First-principles data

formula; symmetry; case; functional; remark; result
orthorhombic RhOsO₄; Cmmm, #65; -; HSE06 hybrid DFT; -; calculated smallest valence-to-conduction band separation at the same k-point 1.49 eV
orthorhombic IrCo₂Al₄; Cmmm, #65; -; OFR2; -; average volume per atom 13.4 Å^3/atom
orthorhombic Ta₆Te₃S; Amm2, #38; uniaxial strain ε = -1% along [010]; optB86b-vdW; -; mean density of states in a window of roughly ±0.2 eV centred on E_F 0.606 states/eV per atom
tetragonal Cd₂SnSiAs₄; I4̄, #82; electron carriers; r2SCAN + SOC; The undoped crystal's own electrons and holes change the coefficient by 10 μV/K or more up to 10¹⁸ per cm³ at 900 K, and the second set's often at heavier doping and lower temperature too. Those values hang on the gap, and on giving electrons and holes the same relaxation time. r2SCAN usually makes a gap too narrow. HSE06 gives these bands a gap of 0.89 eV; "S at carrier concentration 1e+18 cm⁻³ and T = 600 K -219 uV/K; S at carrier concentration 1e+19 cm⁻³ and T = 600 K -85 uV/K"
tetragonal neodymium vanadate; I4₁/amd, #141; -; r2SCAN0; -; formation enthalpy -3.31 eV atom⁻¹
Hf2Si on ZnO(10-10); -; -; r2SCAN with HSE06 band edges; this method failed its lab check; "E_c − E_F at the interface -0.13 eV; E_F − E_v at the interface 2.63 eV"
orthorhombic PtPd₂; Cmcm, #63; uniaxial strain ε = -1.5% along [001]; PET-OMat-S (machine-learned potential); -; lowest zone-center optical phonon frequency (negative if imaginary) 96.38 1/cm
trigonal TiTa₄Nb; P3̄m1, #164; -; r2SCAN meta-GGA; -; average volume per atom 17.9 Å^3/atom